Compound & Space group & Theory & Elastic constant (C44) [GPa] & Elastic constant (C55) [GPa] & Elastic constant (C66) [GPa] & Elastic constant (C15) [GPa] & Elastic constant (C25) [GPa] & Elastic constant (C35) [GPa] \\
\hline
BaCu2(TeO3)2Cl2 & P21 & r2SCAN & 41.1 & 17.0 & 17.1 & 1.9 & -0.1 & -1.2 \\